DFT results

* KGaPu2Cl8 (space group P2/m, No. 10): r2SCAN+rVV10 shifted to the HSE06 gap refractive index for 589 nm light polarised at an angle of 38° to the a-axis 1.87, b-axis refractive index at 589 nm 1.89, n(589 nm) at 39° from c 1.89
* R-3c LaAlO3(10-14) on R3c BiAlO3(11-20): r2SCAN+rVV10 with HSE06 band edges conduction-band offset (LaAlO3 minus BiAlO3) 1.34 eV